Computed values

We ran optB88-vdW on Pd$_2$Ni$_4$ZnCd$_5$ in I4/mmm and found that its cell volume V is 376.8 Å³ and its number of atoms in the cell is 24. When indium nitride in F$\bar{4}$3m is calculated with GFN1-xTB (tight binding), the cell volume V (Z = 4) is 139.3 Å³. We ran r2SCAN on AlGa$_2$AsO$_7$ in Cm and found that its cell volume V (22 atoms) is 247.0 Å³ and its volume per atom is 11.23 Å³. When chromium trioxide in Ama2 is calculated with r²SCAN+D3(BJ), the cell volume V is 222.8 Å³ and the number of atoms in the cell is 16. We ran r2SCAN on MgZn2O3 in Immm and found that its cell volume V (12 atoms) is 115.0 Å³ and its volume per atom is 9.580 Å³. We ran r2SCAN on SnSiGe2 in P-4m2 and found that its cell volume V is 99.10 Å³, its number of formula units Z is 1 and its volume per atom is 24.77 Å³. We ran r²SCAN+rVV10 on RuAl$_2$ in Fm$\bar{3}$m and found that its cell volume V (Z = 4) is 197.1 Å³. We ran r²SCAN+rVV10 on Cs$_3$PtH$_3$ in P4/mmm and found that its cell volume V is 188.7 Å³ and its number of atoms in the cell is 7. When CsLuSSe in R3m is calculated with MS-B86bl, the cell volume V (hexagonal axes) is 361.7 Å³ and the number of formula units Z is 3. We ran r²SCAN+rVV10 on AgZn$_2$InSe$_4$ in P3m1 and found that its cell volume V is 179.8 Å³ and its number of atoms in the cell is 8. When wurtzite SiGe is calculated with r2SCAN, the cell volume V is 85.80 Å³, the number of formula units Z is 2 and the volume per atom is 21.45 Å³. We ran MACE-MPA-0 (machine-learned potential) on Ta$_3$Pd in Pm$\bar{3}$n and found that its cell volume V (Z = 2) is 136.3 Å³.